Calculated properties

r2SCAN run on a-W3Zr2 (remark: a learned potential made the glass; this method failed its lab check) finished: total thermal conductivity (600 K) = 10.5 W/(m K)
r2SCAN run on a-W5Ir4Au (remark: a learned potential made the glass; some cells are partly ordered; this method failed its lab check) finished: total thermal conductivity (100 K) = 1.94 W/(m K), total thermal conductivity (150 K) = 2.73 W/(m K), total thermal conductivity (200 K) = 3.52 W/(m K), total thermal conductivity (250 K) = 4.31 W/(m K), total thermal conductivity (400 K) = 6.73 W/(m K), total thermal conductivity (500 K) = 8.39 W/(m K)
r2SCAN run on a-ZrSi (atomic ratio Zr:Si = 61:39) (remark: a learned potential made the glass; this method failed its lab check) finished: total thermal conductivity (100 K) = 1.54 W/(m K), total thermal conductivity (150 K) = 2.17 W/(m K), total thermal conductivity (200 K) = 2.76 W/(m K), total thermal conductivity (250 K) = 3.34 W/(m K), total thermal conductivity (400 K) = 5.07 W/(m K), total thermal conductivity (500 K) = 6.23 W/(m K)
r2SCAN run on a-ZrCu (atomic ratio Zr:Cu = 65:35) (remark: a learned potential made the glass; this method failed its lab check) finished: total thermal conductivity (600 K) = 10.1 W/(m K)
r2SCAN run on a-CuY (atomic ratio Cu:Y = 74:26) (remark: a learned potential made the glass; this method failed its lab check) finished: total thermal conductivity (600 K) = 12.9 W/(m K)
r2SCAN run on non-crystalline W5Si2N3 (remark: a learned potential made the glass; this method failed its lab check) finished: total thermal conductivity (100 K) = 1.18 W/(m K), total thermal conductivity (150 K) = 1.65 W/(m K), total thermal conductivity (200 K) = 2.09 W/(m K), total thermal conductivity (250 K) = 2.54 W/(m K), total thermal conductivity (400 K) = 3.89 W/(m K), total thermal conductivity (500 K) = 4.80 W/(m K)
r2SCAN run on a-TaNiSi (atomic ratio Ta:Ni:Si = 76:12:12) (remark: a learned potential made the glass; this method failed its lab check) finished: total thermal conductivity (100 K) = 1.85 W/(m K), total thermal conductivity (150 K) = 2.63 W/(m K), total thermal conductivity (200 K) = 3.38 W/(m K), total thermal conductivity (250 K) = 4.14 W/(m K), total thermal conductivity (400 K) = 6.42 W/(m K), total thermal conductivity (500 K) = 7.96 W/(m K)
r2SCAN run on a-WAlZr (atomic ratio W:Al:Zr = 58:21:21) (remark: a learned potential made the glass; this method failed its lab check) finished: total thermal conductivity (600 K) = 9.27 W/(m K)